First-principles data

Formula, Space group, Case, Theory, Remark, Result, experiment
Ni6GaAs, P4/mmm, -, r²SCAN, -, "energy width ΔE of the hyperbolic window 0.00 eV; mean ε2 over 800–2500 nm (interband only, no Drude term) 60", -
Sr2Ti6O13, "C2/m, #12", "(100) surface plane, top layer O, then Sr, from the bulk band edges", r2SCAN+U, -, surface IP 4.2 eV, -
NdNi4Cd, F-43m, -, r²SCAN, -, elastic stiffness constant C11 200 GPa; elastic stiffness constant C12 104 GPa; elastic stiffness constant C44 64.9 GPa, -
Cu2MnInS4, "I-42m, #121", -, r2SCAN with spin–orbit coupling, -, orbital moment of Cu for c-axis magnetisation 0.023 μB; orbital moment of S for c-axis magnetisation -0.002 μB; orbital moment of Cu for a-axis magnetisation 0.026 μB; orbital moment of S for a-axis magnetisation -0.002 μB, -
BaPt2P3, "P21/c, #14", "Pd_Pt defect (site 1 of 3), 1/8 substitution", DFT-LDA, doubtful: it includes the strain energy of another functional's geometry, energy of substitution 0.4 eV, -
CaSbO2At, "Cmcm, #63", -, r²SCAN, -, EFG tensor eigenvalue V_zz for Ca 2.32 ×10²¹ V/m²; η_Q(Ca) 0.28; unsigned quadrupole coupling constant (QCC) of Ca 2.29 MHz; highest pure quadrupole resonance frequency of calcium 0.487 MHz; EFG tensor eigenvalue V_zz for Sb -23.0 ×10²¹ V/m²; η_Q(Sb) 0.16, -
Ni2Ge3, "Pnma, #62", -, r²SCAN, -, elastic stiffness constant C44 52.0 GPa; elastic stiffness constant C55 105 GPa; elastic stiffness constant C66 98.9 GPa, -
Au7As, "Fm-3m, #225", -, r²SCAN, -, "absorption cross section per particle volume (C_abs/V) for a small sphere immersed in water, 400 to 700 nm 18 μm²/μm³; absorption cross section per particle volume (C_abs/V) for a small sphere immersed in water, 700 to 1350 nm 3.1 μm²/μm³", -
BaY2GeN4, "Cmcm, #63", -, r²SCAN, -, E_hull 64 meV per atom; cohesive energy per atom 5.42 eV/atom; ρ_calc 5.95 g/cm³, -
Sr6Bi3Sb, P21/c, -, r2SCAN+rVV10 shifted to the HSE06 gap, -, RI (long-wavelength limit) 2.99; ε_∞ 8.96; RI at 589 nm 3.66; long-wavelength refractive-index anisotropy 0.070; birefringence at 589 nm 0.444; direct optical absorption onset E_onset at 1 μm⁻¹ 1.05 eV, -
CaMoO3, P21/c, -, r2SCAN+U, -, band gap pressure coefficient -1.4 meV/GPa; computed bandgap volume deformation potential α_V 0.25 eV; computed derivative of the smallest direct gap with respect to ln V 0.40 eV; log-log slope of magnetic moment versus volume 0.36; bulk modulus under hydrostatic loading 179 GPa, -
MgNbRu2, "P4/mmm, #123", -, r²SCAN, -, Nb 4d PDOS at E_F (states/eV/Nb atom) 0.36; Ru 4d PDOS at E_F (states/eV/Ru atom) 0.46, -
Al6(BO3)5F3, P63/m, electrons, HSE06 with spin–orbit coupling, -, Seebeck coefficient at 300 K and a carrier concentration of 1e+18 cm⁻³ -422 uV/K; Seebeck coefficient at 300 K and a carrier concentration of 1e+19 cm⁻³ -230 uV/K; Seebeck coefficient at 300 K and a carrier concentration of 1e+20 cm⁻³ -78 uV/K, -
Ag10PtAu, "Fmmm, #69", -, DFT-LDA, doubtful: it includes the strain energy of another functional's geometry, mixing energy relative to Ag5Pt and Ag5Au in the Pmmm structure -2.135 meV per atom, -
YFe2Ga2C, P4/mmm, -1.5% biaxial strain in the (001) plane, GGA-PBEsol, -, minimum optical phonon frequency ω_min at the Γ point (imaginary modes negative) 129.3 cm⁻¹, -
Ni7Ge, "P-6m2, #187", -, r²SCAN, -, elastic stiffness constant C11 336 GPa; elastic stiffness constant C12 136 GPa; elastic stiffness constant C13 149 GPa; elastic stiffness constant C33 331 GPa; elastic stiffness constant C44 60.2 GPa, -
RbTi5Se8, C2/m, -, r²SCAN, -, mean Bader basin volume V_Bader of Rb 26.6 Å³; mean Bader basin volume V_Bader of Ti 10.4 Å³; mean Bader basin volume V_Bader of Se 29.1 Å³, -
HfRh3B, "Pm-3m, #221", electrons in the conduction band, HSE06 with spin–orbit coupling, -, maximum S²σ/τ at 600 K for abs(S) ≥ 100 μV/K 8.6 ×10¹⁰ W/(m K² s), -
Na3Bi, "P-3c1, #165", -, r2SCAN+rVV10, -, nearest-neighbour bond length d(Na–Bi) 3.13 Å, -
CaGa2Se4, I422, "Ni on Ga's site, in the growth that favours it most", r2SCAN+rVV10 with HSE06 band edges, -, ΔE_f(q = +2) with the Fermi energy at the VBM 1.43 eV; ΔE_f(q = +1) with the Fermi energy at the VBM 1.09 eV; ΔE_f(q = 0) with the Fermi energy at the VBM 1.25 eV; ΔE_f(q = -1) with the Fermi energy at the VBM 2.19 eV; ΔE_f(q = -2) with the Fermi energy at the VBM 4.51 eV; ΔE_f(q = -3) with the Fermi energy at the VBM 7.88 eV, -
W5TiNi2, P-4m2, -, DFT-LDA, doubtful: it includes the strain energy of another functional's geometry, formation energy per atom 0.1 eV/atom, -
NaInNpS4, "Imma, #74", -, r2SCAN+rVV10, -, EFG tensor eigenvalue V_zz for Na -0.45 ×10²¹ V/m²; η_Q(Na) 0.05; unsigned quadrupole coupling constant (QCC) of Na 1.13 MHz; highest pure quadrupole resonance frequency of sodium 0.568 MHz; EFG tensor eigenvalue V_zz for In 6.32 ×10²¹ V/m²; η_Q(In) 0.43, -
Rh2O3(II)-type In2O3, -, +0.75% strain applied along the [010] axis, HSE, -, computed lowest direct bandgap 2.452 eV, unstrained In2O3 (Ia-3): band gap 2.7 eV
La2Pd4Ge3As, "P4mm, #99", "V_Ge^{0} defect (site 3 of 3), 30 atoms per supercell, pure elements as reference", r²SCAN, -, formation enthalpy 2.0 eV, -